cubic Laves phase NbCo₂, +2% biaxial strain in the (001) plane | HSE06 | lowest optical phonon frequency at Γ (imaginary shown as negative): -95.93 cm⁻¹
Hf₆AlGaN in F-43m | PET-OMat-S (machine-learned potential) | lowest optical phonon frequency at Γ (imaginary shown as negative): 62.10 cm⁻¹
LiI in P-3m1, +1% uniaxial strain along [1-100] | LDA | lowest optical phonon frequency at Γ (imaginary shown as negative): 46.30 cm⁻¹
Ti₃Cu₂ in I4/mmm, at 4 GPa | MACE-MPA-0 (machine-learned potential) | lowest optical phonon frequency at Γ (imaginary shown as negative): 144.7 cm⁻¹
SrMn2P2 in P-3m1 | HSE06 (remark: doubtful: it relaxed to a cell whose proportions differ from the given one's by over 8%) | lowest optical phonon frequency at Γ (imaginary shown as negative): 114.5 cm⁻¹
rutile MgF2 in P42/mnm, +3% shear strain between [001] and [110] | PBEsol | lowest optical phonon frequency at Γ (imaginary shown as negative): 84.25 cm⁻¹ | average lattice thermal conductivity at 300 K: 19.77 W/(m·K) | κ_lat ⊥ c at 300 K: 16.43 W/(m·K) | lattice thermal conductivity parallel to c (300 K): 26.47 W/(m·K) | average lattice thermal conductivity of the isotopically pure crystal at 300 K: 20.05 W/(m·K) [experiment: unstrained MgF2 (P42/mnm): thermal conductivity = 14.6 W/(m K) (polycrystal, Irtran 1), thermal conductivity = 21 W/(m K) (single crystal, in the basal plane), thermal conductivity = 30 W/(m K) (single crystal, along c)]
Y3As2Bi in P-3m1, +0.8% biaxial strain in the (0001) plane | HSE06 | lowest optical phonon frequency at Γ (imaginary shown as negative): 82.56 cm⁻¹
Na₂Li₂SrP₂ in R-3m | HSE06 | lowest optical phonon frequency at Γ (imaginary shown as negative): 104.5 cm⁻¹
AgAlO2 in Pna21, +2.4% shear strain between [001] and [010] | r2SCAN | lowest optical phonon frequency at Γ (imaginary shown as negative): 49.07 cm⁻¹ | average electronic part of the relative permittivity: 3.857 | n_avg (long-wavelength limit, mean over directions): 1.964
NOCl in P2₁/c | rVV10 | lowest optical phonon frequency at Γ (imaginary shown as negative): 35.12 cm⁻¹
Li₅NBr₂ in Immm, +1.12% shear strain between [010] and [100] | PET-OMat-S (machine-learned potential) | lowest optical phonon frequency at Γ (imaginary shown as negative): 78.83 cm⁻¹
TaMo₈ in I4/mmm, +2.25% shear strain between [001] and [100] | r2SCAN | lowest optical phonon frequency at Γ (imaginary shown as negative): 126.6 cm⁻¹
Ga2Al3O8 in C2/m | r2SCAN | lowest optical phonon frequency at Γ (imaginary shown as negative): 162.2 cm⁻¹
CuAuAgIn in I-4m2, on the lattice of PdAuAgIn | r2SCAN | lowest optical phonon frequency at Γ (imaginary shown as negative): 80.24 cm⁻¹
TaSi₂C₃ in P6₃mc | PBEsol | lowest optical phonon frequency at Γ (imaginary shown as negative): 45.09 cm⁻¹ | ρ_ab (phonon-limited, 300 K): 112.4 μΩ cm | phonon resistivity ρ_ph parallel to c at T = 300 K: 77.08 μΩ cm | dimensionless electron–phonon coupling λ_el-ph: 0.640 | conduction-electron mean free path at 300 K: 2.243 nm
Ga₂AlBP₄ in R3m | r2SCAN | lowest optical phonon frequency at Γ (imaginary shown as negative): 73.22 cm⁻¹ | average lattice thermal conductivity at 300 K: 19.58 W/(m·K) | κ_lat ⊥ c at 300 K: 21.43 W/(m·K) | average lattice thermal conductivity of the isotopically pure crystal at 300 K: 20.00 W/(m·K)
In₂AlAs₂P in Cm | PBEsol | lowest optical phonon frequency at Γ (imaginary shown as negative): 58.29 cm⁻¹
RuCu₈ in I4/mmm | GFN1-xTB (tight binding) | lowest optical phonon frequency at Γ (imaginary shown as negative): 76.50 cm⁻¹
WSTe in R3m, +1% biaxial strain in the (0001) plane | SevenNet-0+D3(BJ) (machine-learned potential) | lowest optical phonon frequency at Γ (imaginary shown as negative): 23.56 cm⁻¹
AlGaSe5 in I-4, at 0.5 GPa | PBEsol | lowest optical phonon frequency at Γ (imaginary shown as negative): 84.93 cm⁻¹ | average electronic part of the relative permittivity: 11.14 | n_avg (long-wavelength limit, mean over directions): 3.338 | birefringence Δn (n_e − n_o): -0.740
rhombohedral Bi₂Se₃ in R-3m, +2.4% uniaxial strain along [11-20] | r2SCAN+D3(BJ) | lowest optical phonon frequency at Γ (imaginary shown as negative): 38.97 cm⁻¹
Ru2Si in Fm-3m, at 4 GPa | r2SCAN | lowest optical phonon frequency at Γ (imaginary shown as negative): 201.2 cm⁻¹
MoO2 in P42/mnm, on the lattice of VO2 | PBEsol | lowest optical phonon frequency at Γ (imaginary shown as negative): -332.2 cm⁻¹
Mg2Hf2AsP3 in Pm, at 1.5 GPa | PBEsol | lowest optical phonon frequency at Γ (imaginary shown as negative): 57.18 cm⁻¹
Cd₃PBrI₂ in Pm, -1.5% uniaxial strain along [010] | PBEsol | lowest optical phonon frequency at Γ (imaginary shown as negative): 22.70 cm⁻¹
AgRhSe₂ in R3m | PET-MAD-S 1.6+D3(BJ) (machine-learned potential) | lowest optical phonon frequency at Γ (imaginary shown as negative): 38.05 cm⁻¹
Tl₂SiSe₃ in P-1, -0.8% biaxial strain in the (001) plane | r2SCAN | lowest optical phonon frequency at Γ (imaginary shown as negative): 24.81 cm⁻¹
CaAg in Cmcm, on the lattice of YAg | PBEsol | lowest optical phonon frequency at Γ (imaginary shown as negative): 84.96 cm⁻¹
ordered Ge₀.₅Si₂.₅N₄ in F-43m, at 2 GPa | r2SCAN | lowest optical phonon frequency at Γ (imaginary shown as negative): 300.1 cm⁻¹ | average lattice thermal conductivity at 300 K: 86.92 W/(m·K) | average lattice thermal conductivity of the isotopically pure crystal at 300 K: 92.91 W/(m·K)
MgY₃N in Pm-3m, +3% biaxial strain in the (001) plane | WC | lowest optical phonon frequency at Γ (imaginary shown as negative): 119.2 cm⁻¹
Sc₃O₄Br in P4/mmm | r2SCAN | lowest optical phonon frequency at Γ (imaginary shown as negative): -59.68 cm⁻¹ | average electronic part of the relative permittivity: 4.531 | n_avg (long-wavelength limit, mean over directions): 2.129 | birefringence Δn (n_e − n_o): -0.253
NS2O in P-1, at 2 GPa | rVV10 | lowest optical phonon frequency at Γ (imaginary shown as negative): 42.50 cm⁻¹